DFT (r2SCAN) run on ZrRh2IrB [P4/mmm] finished: volume = 14 Å³ per atom
r²SCAN+rVV10 run on Pb₂CuO₂BrCl [Cm] finished: electron mass (at 20° from c) = 1.3 m_e, electron mass (along b) = 1.5 m_e, electron mass (at 20° from the normal to the bc plane) = 5.1 m_e
r²SCAN+rVV10 run on C10H16Cl3N5Os [C2/c] finished: energy above hull = 255 meV/atom, cohesive energy = 4.48 eV/atom, density = 2.27 g/cm³, formation energy with spin-orbit coupling = -0.166 eV/atom
DFT (r2SCAN) run on ScWN₃ [P2₁/m], at 600 K finished: frequency below which heat is carried (50%) = 64 cm-1, frequency below which heat is carried (90%) = 193 cm-1
r²SCAN+rVV10 run on F-43m GaP(100) on Cmc21 Ca3Ti2O7(100) finished: work of separation = 1.27 J/m², shortest distance across = 1.90 Å, interface dipole = 2.68 eV
r²SCAN+U run on NiSeO₄ [Cmcm] finished: field gradient Vzz (Ni) = -3.80 ×10²¹ V/m², field gradient's asymmetry (Ni) = 0.13, quadrupole coupling size (Ni) = 14.9 MHz, highest NQR line (Ni) = 7.46 MHz, field gradient Vzz (Se) = -2.05 ×10²¹ V/m², field gradient's asymmetry (Se) = 0.90
DFT (r2SCAN) run on BaCaIn₂Sn₂ [P3̄m1] finished: colour CIELAB (L*) = 72, colour CIELAB (a*) = -2, colour CIELAB (b*) = -4, colour CIELAB (C*) = 5
MACE-MPA-0 (machine-learned potential) run on Ta₂Nb₂RuCo₇ [C2/m], gold-for-cobalt substitution (site 3 of 4), 1 in 21 finished: substitution energy = 0.9 eV